Sr3CaAu4 in Im-3m was studied in r²SCAN, where its lightness (L*) equals 71, its CIE 1976 a* coordinate equals 14, its b* equals 24 and its chroma in the CIE L*a*b* colour space equals 28. Within r²SCAN+U, Sr3Mn2WO9 in P-3m1 (remark: metallic, and in good metals electrons carry most of the heat) is found to have a K/G of 1.81, a longitudinal sound velocity of 6.60 km/s, a sound velocity v_T (shear mode) of 3.72 km/s, a mean sound speed of 4.14 km/s, a Debye temperature θ_D of 535 K and a κ_L,min of 1.5 W/mK. RuAl (100) covered by TiN (100) was studied in r²SCAN+rVV10, where its separation work equals 5.40 J m⁻², its shortest interatomic distance across the interface equals 2.05 angstrom and its contact potential difference Φ(TiN) − Φ(RuAl) equals -1.47 eV. La5NiRe3O16 in P-1 was studied in HSE06, where its largest magnitude of the magnetisation integrated over one Ni-centred atomic sphere equals 1.71 Bohr magnetons and its largest magnitude of the magnetisation integrated over one Re-centred atomic sphere equals 0.86 Bohr magnetons. Within r²SCAN+rVV10, Lu2Te5O13 in P-1 is found to have a mean net atomic charge of Lu from Bader analysis of 2.28 e, a mean net atomic charge of Te from Bader analysis of 2.41 e and a mean net atomic charge of O from Bader analysis of -1.28 e. MoZn7 in Fm-3m was studied in r²SCAN, where its first moment of the normalized molybdenum partial phonon density of states equals 180 1/cm and its first moment of the normalized zinc partial phonon density of states equals 136 1/cm. Sr5Cd2Sb5F(001) in Cmcm (top layer a half-occupied layer of Sr, then Cd and, on the other side, top layer a half-occupied layer of Sr, then Sb) was studied in r²SCAN+rVV10, where its averaged surface energy E_surf equals 0.86 J m⁻² and its mean direction-averaged surface stress (tensile positive) equals 0.3 N/m. Tb on Sr's site in SrSi7N10 in Pc was studied in r²SCAN with HSE06 band edges, where its number of unpaired spins in the +1 charge state (4f electrons not counted) equals 0.00, its number of unpaired spins in the 0 charge state (4f electrons not counted) equals 1, its number of unpaired spins in the -1 charge state (4f electrons not counted) equals 0.00, its number of unpaired spins in the -2 charge state (4f electrons not counted) equals 1 and its number of unpaired spins in the -3 charge state (4f electrons not counted) equals 0.00. Sr2PbO4 (strontium orthoplumbate) in Pbam was studied in r²SCAN, where its root-mean-square displacement of oxygen atoms along a at 298 K equals 0.084 angstrom, its root mean square displacement (RMSD) of O along the crystallographic b axis at 298 K equals 0.087 angstrom and its rms vibrational amplitude of oxygen in the c direction at 298 K equals 0.086 angstrom. ScMnSi in P-62m was studied in r²SCAN, where its heat of formation equals -0.67 eV/atom. A N_O-Ca_Al pair in α-aluminum(III) oxide was studied in HSE06 (remark: Ca_Al–N_O(+4) can rearrange into a lower defect; Ca_Al–N_O(+4) may not be converged; the host may rearrange around Ca_Al–N_O(+4)), where its net spin moment at charge +4 equals 0 Bohr magnetons. N_Se in La2Ag2O2TeSe in P4mm was studied in HSE06 (remark: further charges may be stable), where its (0/-) thermodynamic transition level above the valence band edge equals 0.48 eV and its (0/-) thermodynamic transition level below the conduction band edge equals 1.56 eV. Within r²SCAN, ZrTi11O24(001) in Cm (on: cation) is found to have an E_ads (H2O, metal/metalloid ion site) of -0.73 eV, an E_ads (NH3, metal/metalloid ion site) of -0.91 eV and a H2O adsorption energy minus NH3 adsorption energy on a metal/metalloid cation of 0.18 eV. Within r²SCAN, La6Pt2N in P2_1/c is found to have a mean net atomic charge of La from Bader analysis of 1.06 e, a mean net atomic charge of Pt from Bader analysis of -2.22 e and a mean net atomic charge of N from Bader analysis of -1.80 e. Within r²SCAN, Be3AlN3(10-10) in P6_3/mmc is found to have a specific surface energy of 1.65 J m⁻². Within r²SCAN shifted to the HSE06 gap, Sr3SF3 in R-3 is found to have a refractive index at 589 nm (E ⊥ c) of 2.28 and a refractive index along the c axis at 589 nm of 1.23.